PBEsol+U+D3(BJ)-ATM predicts that In2ZnTe2Se2 (C2) has a unit cell volume (14 atoms) of 398.4 Å³.
PBEsol predicts that AlCr (Cmcm) has a cell volume of 103.5 Å³ and a number of atoms in the cell of 8.
PBEsol gives zinc-blende titanium carbide (F-43m) a volume of the conventional unit cell (8 atoms) of 102.8 Å³.
r²SCAN+SOC predicts that In3PdIr2Mg3 (P-62m) has a cell volume V (Z = 1) of 161.6 Å³.
r2SCAN gives TlSbO2 (Cc) a volume of the conventional unit cell of 342.4 Å³ and a number of atoms in the cell of 16.
SevenNet-0 (machine-learned potential) predicts that Co2IrNb (Amm2) has a cell volume of 211.9 Å³ and a number of formula units Z of 4.
r2SCAN predicts that Cs2Ga2P2O (C2/m) has a volume of the unit cell (Z = 2) of 351.9 Å³ and a volume per atom of 25.13 Å³.
r2SCAN predicts that CsSbClF3 (I-42m) has a unit cell volume of 1147 Å³ and a number of formula units Z of 8.
AM05 predicts that TiW2 (I4/mmm) has a conventional cell volume of 92.61 Å³ and a number of atoms in the cell of 6.
r2SCAN predicts that Mg2CeP2 (P-3m1) has a volume of the conventional unit cell of 109.5 Å³ and a number of formula units Z of 1.
PBE0 predicts that ScK3Si2O7 (P63/mmc) has a unit cell volume (26 atoms) of 374.7 Å³.
LDA gives Ir5Pd (P4/mmm) a volume of the unit cell of 84.11 Å³ and a number of formula units Z of 1.
r²SCAN+rVV10 gives NbK2Br4Cl2 (C2/m) a volume of the conventional unit cell of 528.1 Å³, a number of formula units Z of 2 and a volume per atom of 29.34 Å³.
WC predicts that Nb2TaSi4Ge2 (P1) has a unit cell volume (9 atoms) of 134.5 Å³.
PET-MAD-S 1.6 (machine-learned potential) predicts that CdZn3S3Se (Amm2) has a unit-cell volume of 347.9 Å³ and a number of atoms in the cell of 16.
PBEsol predicts that pyrophanite (MnTiO3) (R-3) has a cell volume (hexagonal axes) of 314.6 Å³ and a number of formula units Z of 6.